Q: What does r2SCAN, harmonic, at constant volume give for Zr2(CN2)N2 (P-3m1)?
A: The harmonic heat capacity at 298 K by r2SCAN is 118.3 J/(mol K).

Task: estimate the r2SCAN+rVV10 result for BaSrAs2 (P-62m).
Answer: vibrational entropy at 50 K 26.0 J/(mol K), vibrational entropy at 100 K 70.8 J/(mol K), vibrational entropy at 200 K 131.6 J/(mol K), vibrational entropy at 298 K 169.6 J/(mol K), vibrational entropy at 600 K 238.4 J/(mol K) and vibrational entropy at 1000 K 289.2 J/(mol K)

Q: What does r2SCAN give for LaMg2Ni (Cmcm)?
A: The E above hull is 0.0 meV per atom, the atomization energy per atom is 3.21 eV per atom, the density of states at the Fermi energy is 0.61 per eV per atom, the Sommerfeld parameter γ from the bare DOS at E_F is 5.76 mJ/(mol K²) and the mass density is 4.58 g/cm^3.

Task: estimate the PET-OMAD-S (machine-learned potential) result for Ba2ZrGeO6 (Fm-3m).
Answer: lowest q = 0 optical phonon frequency ν_opt (minus sign if imaginary) 122.4 1/cm, average linear CTE at 300 K 8.945 ppm/K, Gruneisen gamma at 300 K 1.689, heat capacity C_p at 300 K 207.0 J/(mol K) and S(298.15 K) 220.0 J/(mol K)

Q: What does r2SCAN give for LaZrRh (P4/nmm)?
A: The E above hull is 0.0 meV per atom, the atomization energy per atom is 5.65 eV per atom, the density of states at the Fermi energy is 0.97 per eV per atom, the Sommerfeld parameter γ from the bare DOS at E_F is 6.87 mJ/(mol K²) and the mass density is 7.46 g/cm^3.

Q: What does r2SCAN give for Fe6Si2B (P-62m)?
A: The Cv (T = 50 K) is 24.3 J/(mol K), the Cv (T = 100 K) is 86.4 J/(mol K), the Cv (T = 200 K) is 161.1 J/(mol K), the Cv (T = 298 K) is 190.8 J/(mol K), the Cv (T = 600 K) is 215.1 J/(mol K) and the Cv (T = 1000 K) is 221.4 J/(mol K).

As measured, YVO4 (I41/amd) has a heat capacity of 115 J/(mol K) (zircon, 298 K).
Task: estimate the r2SCAN result for YVO4 (I41/amd).
Answer: Cv (T = 50 K) 15.0 J/(mol K), Cv (T = 100 K) 48.6 J/(mol K), Cv (T = 200 K) 90.0 J/(mol K), Cv (T = 298 K) 110.4 J/(mol K), Cv (T = 600 K) 135.6 J/(mol K) and Cv (T = 1000 K) 144.0 J/(mol K)

Task: estimate the PBEsol+DMFT result for Fe3GaAl2 (P4/mmm).
Answer: electronic specific-heat coefficient γ 34.920 mJ/(mol K²)

When Zr3Al3C5 (P63/mmc) is measured, the density is 5.02 g/cm³ (ceramic).
Q: What does r2SCAN give for Zr3Al3C5 (P63/mmc)?
A: The E above hull is 0.0 meV per atom, the atomization energy per atom is 6.68 eV per atom, the density of states at the Fermi energy is 0.08 per eV per atom, the Sommerfeld parameter γ from the bare DOS at E_F is 2.2 mJ/(mol K²) and the mass density is 5.13 g/cm^3.

Task: estimate the PBEsol+DMFT result for IrCoNi2Si2 (P4mm) (lattice fixed to that of IrPdNi2Si2).
Answer: electronic specific-heat coefficient γ 28.590 mJ/(mol K²)

Task: estimate the r2SCAN result for VFeAu (I4mm).
Answer: E above hull 88 meV per atom, atomization energy per atom 4.31 eV per atom, density of states at the Fermi energy 0.50 per eV per atom, Sommerfeld parameter γ from the bare DOS at E_F 3.57 mJ/(mol K²), mass density 11.52 g/cm^3 and E_form (SOC) -0.082 eV per atom

Q: What does r2SCAN give for V3Mo4 (R-3)?
A: The E above hull is 6 meV per atom, the atomization energy per atom is 5.35 eV per atom, the density of states at the Fermi energy is 0.56 per eV per atom, the Sommerfeld parameter γ from the bare DOS at E_F is 9.31 mJ/(mol K²) and the mass density is 8.78 g/cm^3.